ZnSbN [Cm], (001) surface, ending in Sb over Zn, Zn, Sb and N and, on the other side, ending in N over N and Sb by r2SCAN+rVV10 => directionally averaged mean tensile surface stress f 0.0 N/m